Calculated properties

Formula; Symmetry; Theory; Sommerfeld coefficient γ (r2SCAN, SOC-corrected where applicable) [mJ/(mol K²)]
Mo4TcSiB2; Amm2; r2SCAN with the coupling to phonons; 17.84
tetragonal yttrium zirconium nitride (YZr4N4); I4/m; r2SCAN with the coupling to phonons; 10.57